Simulation summary

We ran SevenNet-0 (machine-learned potential) on Ir7Ni3 (C2/m) (+2.25% isotropic strain within the (001) plane) and found that its volume is 13.8 Å³ per atom. We ran r2SCAN meta-GGA on GePtSn2Sr (I4mm) and found that its mean interband ε2 from 800 to 2500 nm is 36. We ran r²SCAN+SOC on hole transport in Cs2NaO4V (P2_1/m) (remark: The holes are so heavy that they may hop rather than move in bands, which the calculation assumes) and found that its highest power factor over relaxation time (300 K) is 14 ×10¹⁰ W/(m K² s), its highest power factor over relaxation time (600 K) is 16 ×10¹⁰ W/(m K² s) and its highest power factor over relaxation time (900 K) is 14 ×10¹⁰ W/(m K² s). Experiment gives BN (P63/mmc) a bulk modulus of 36.7 GPa (h-BN). When boron nitride (P6_3/mmc) is calculated with r²SCAN+rVV10, the bulk modulus is 30 GPa. When KTbGeS4 (P21) is calculated with r²SCAN+rVV10, the elastic constant (C11) is 81.0 GPa, the elastic constant (C12) is 15.6 GPa, the elastic constant (C13) is 13.6 GPa, the elastic constant (C22) is 74.3 GPa, the elastic constant (C23) is 10.5 GPa and the elastic constant (C33) is 43.3 GPa. In the lab, Bi2CuO4 (P4/ncc) shows an ordered moment of 0.63 μB (for Cu, very low temperature). When kusachiite (copper bismuth oxide) is calculated with DFT-LDA (remark: not the ground state), the density of states within about 0.4 eV of the Fermi level is 0.226 states/eV per atom, the spin polarisation near the Fermi level is 22.48 % and the largest spin moment on one atom is 0.438 μB. We ran HSE06 with spin-orbit coupling on Hg3SeS2 (Cc) and found that its separation of the Weyl points nearest the Fermi level by HSE06 is 0.00 Å⁻¹ and its log10 of the conduction electrons per cm³ at 300 K by HSE06 is 16.8. We ran r²SCAN+rVV10 on Ag2BaRbTe4 (I4mm) and found that its volume is 31.7 Å³ per atom.